Computed values

When Si substituting for Sb in half-Heusler ErNiSb in F-43m (1 in 8) is calculated with PET-OMat-S (machine-learned potential), the substitution energy is 0.86 eV.